{"compound": "AlGa4N3O3", "space_group": "Pmm2, #25", "method": "vdW-DF-cx", "excess enthalpy over a mechanical mixture of Pmm2 Al5N3O3 and Pmm2 Ga5N3O3 [meV per atom]": 34.83}